DFT results

Within r²SCAN, Zr$_4$MnCu (space group P4/mmm) is found to have a maximum local moment m$_{max}$ of 3.80 μB, a magnetization of 0.34 T, an absolute spin polarisation at the Fermi level of 41 % and an E(lowest non-FM order) − E(FM) of 10 meV per magnetic atom.
Within r²SCAN+U, Ba$_7$Cu$_{24}$ZnO$_{32}$ (space group P1) is found to have a maximum local moment m$_{max}$ of 0.63 μB, a magnetization of 0.00 T and an E(lowest non-FM order) − E(FM) of -123 meV per magnetic atom.